Crystal; Space group; System; Functional; Average DOS within approximately ±0.4 eV of the Fermi level [states/eV per atom]
Pd4Sc2LaMg; R-3m; Ta-for-Sc substitution (TaSc), 1 out of 8; GGA-PBEsol; 0.659
YLaBa8Se10; P4; -; r²SCAN; 0.305